First-principles data

Formula	Symmetry	Case	Theory	Result	experiment
PdCuSc2	Fm-3m	-	DFT (PBEsol)	lowest optical phonon frequency at Γ (imaginary shown as negative) 80.05 1/cm; direction-averaged CLTE at 300 K 13.41 ×10⁻⁶ K⁻¹; overall Grueneisen parameter (T = 300 K) 1.889; heat capacity at constant pressure (300 K) 99.64 J/(mol K); entropy at 298.15 K 155.28 J/(mol K)	-
ScRh3C	Pm-3m	-	DFT (PBEsol)	lowest optical phonon frequency at Γ (imaginary shown as negative) 133.9 1/cm; direction-averaged CLTE at 300 K 7.363 ×10⁻⁶ K⁻¹; overall Grueneisen parameter (T = 300 K) 1.950; heat capacity at constant pressure (300 K) 109.90 J/(mol K); entropy at 298.15 K 143.60 J/(mol K)	-
Ba2AgAs	R-3m	-	DFT (r2SCAN)	lowest optical phonon frequency at Γ (imaginary shown as negative) 54.75 1/cm; direction-averaged CLTE at 300 K 15.54 ×10⁻⁶ K⁻¹; overall Grueneisen parameter (T = 300 K) 0.988; heat capacity at constant pressure (300 K) 99.72 J/(mol K); entropy at 298.15 K 207.88 J/(mol K)	-
YNiC2	Amm2	-	DFT (r2SCAN)	lowest optical phonon frequency at Γ (imaginary shown as negative) 195.5 1/cm; direction-averaged CLTE at 300 K 7.702 ×10⁻⁶ K⁻¹; overall Grueneisen parameter (T = 300 K) 1.397; heat capacity at constant pressure (300 K) 76.32 J/(mol K); entropy at 298.15 K 77.72 J/(mol K)	-
Ba2HfTaO6	Fm-3m	-	PET-OMAD-S (machine-learned potential)	lowest optical phonon frequency at Γ (imaginary shown as negative) 107.7 1/cm; direction-averaged CLTE at 300 K 8.189 ×10⁻⁶ K⁻¹; overall Grueneisen parameter (T = 300 K) 1.790; heat capacity at constant pressure (300 K) 210.0 J/(mol K); entropy at 298.15 K 243.9 J/(mol K)	-
cubic BaF2	-	started as fluorite	DFT (PBEsol)	lowest optical phonon frequency at Γ (imaginary shown as negative) 182.1 1/cm; direction-averaged CLTE at 300 K 18.08 ×10⁻⁶ K⁻¹; overall Grueneisen parameter (T = 300 K) 1.696; heat capacity at constant pressure (300 K) 71.64 J/(mol K); entropy at 298.15 K 95.43 J/(mol K)	Grüneisen parameter = 1.8, heat capacity = 70.8 J/(mol K) (293.1 K), standard entropy = 23.03 cal/(mol K) (298 K)
cubic CsK2Sb	-	-	DFT (r2SCAN)	lowest optical phonon frequency at Γ (imaginary shown as negative) 52.62 1/cm; direction-averaged CLTE at 300 K 39.54 ×10⁻⁶ K⁻¹; overall Grueneisen parameter (T = 300 K) 1.719; heat capacity at constant pressure (300 K) 104.48 J/(mol K); entropy at 298.15 K 212.12 J/(mol K)	-
Al5P3As2	Imm2	-	DFT (PBEsol)	lowest optical phonon frequency at Γ (imaginary shown as negative) 78.43 1/cm; one-third of the trace of the high-frequency dielectric tensor 8.814; direction-averaged CLTE at 300 K 2.834 ×10⁻⁶ K⁻¹; overall Grueneisen parameter (T = 300 K) 0.417; heat capacity at constant pressure (300 K) 212.5 J/(mol K); entropy at 298.15 K 241.5 J/(mol K)	-
scheelite-type SrWO4	-	-	PET-OMAD-S (machine-learned potential)	lowest optical phonon frequency at Γ (imaginary shown as negative) 64.79 1/cm; direction-averaged CLTE at 300 K 11.64 ×10⁻⁶ K⁻¹; overall Grueneisen parameter (T = 300 K) 1.083; heat capacity at constant pressure (300 K) 117.00 J/(mol K); entropy at 298.15 K 143.88 J/(mol K)	linear thermal expansion coefficient = 10 10⁻⁶/K (scheelite, single crystal, along b), heat capacity = 125.5 J/(mol K) (298 K), standard entropy = 138 J/(mol K) (tetragonal)
Mg5STe4	I-4m2	-	DFT (PBEsol)	lowest optical phonon frequency at Γ (imaginary shown as negative) 37.43 1/cm; one-third of the trace of the high-frequency dielectric tensor 5.463; direction-averaged CLTE at 300 K 2.331 ×10⁻⁶ K⁻¹; overall Grueneisen parameter (T = 300 K) 0.218; heat capacity at constant pressure (300 K) 232.5 J/(mol K); entropy at 298.15 K 372.4 J/(mol K)	-
HgCd2S3	I-4m2	-	PET-OMAD-S (machine-learned potential)	lowest optical phonon frequency at Γ (imaginary shown as negative) 33.19 1/cm; direction-averaged CLTE at 300 K 3.239 ×10⁻⁶ K⁻¹; overall Grueneisen parameter (T = 300 K) 0.374; heat capacity at constant pressure (300 K) 139.92 J/(mol K); entropy at 298.15 K 234.48 J/(mol K)	-
Ba2RhNbO6	Fm-3m	-	PET-OMAD-S (machine-learned potential)	lowest optical phonon frequency at Γ (imaginary shown as negative) 120.8 1/cm; direction-averaged CLTE at 300 K 8.231 ×10⁻⁶ K⁻¹; overall Grueneisen parameter (T = 300 K) 1.657; heat capacity at constant pressure (300 K) 203.7 J/(mol K); entropy at 298.15 K 219.8 J/(mol K)	-
Sn3SiO8	Cmmm	-	DFT (r2SCAN)	lowest optical phonon frequency at Γ (imaginary shown as negative) 133.7 1/cm; direction-averaged CLTE at 300 K 3.706 ×10⁻⁶ K⁻¹; overall Grueneisen parameter (T = 300 K) 0.943; heat capacity at constant pressure (300 K) 210.8 J/(mol K); entropy at 298.15 K 181.7 J/(mol K)	-
CO2	P4_32_12	-	PET-OMAD-S (machine-learned potential)	lowest optical phonon frequency at Γ (imaginary shown as negative) 166.5 1/cm; direction-averaged CLTE at 300 K 6.897 ×10⁻⁶ K⁻¹; overall Grueneisen parameter (T = 300 K) 1.060; heat capacity at constant pressure (300 K) 35.25 J/(mol K); entropy at 298.15 K 23.439 J/(mol K)	-
Ag2CuIn	P4/mmm	-	DFT (PBEsol)	lowest optical phonon frequency at Γ (imaginary shown as negative) 84.50 1/cm; direction-averaged CLTE at 300 K 20.23 ×10⁻⁶ K⁻¹; overall Grueneisen parameter (T = 300 K) 2.730; heat capacity at constant pressure (300 K) 103.00 J/(mol K); entropy at 298.15 K 173.72 J/(mol K)	-
Ba2AlBiO6	Fm-3m	-	DFT (PBEsol)	lowest optical phonon frequency at Γ (imaginary shown as negative) 79.65 1/cm; direction-averaged CLTE at 300 K 12.83 ×10⁻⁶ K⁻¹; overall Grueneisen parameter (T = 300 K) 2.074; heat capacity at constant pressure (300 K) 214.6 J/(mol K); entropy at 298.15 K 241.2 J/(mol K)	-